AlTe (P6_3/mmc, no. 194) was studied in r²SCAN+rVV10, where its cell volume per atom equals 31.4 Å3/atom.
Cu2HgGeTe2SSe (Cm, no. 8) (uniaxial strain ∥ [001]: -1.2%) was studied in PET-MAD-S 1.6 (machine-learned potential), where its cell volume per atom equals 25.0 Å3/atom.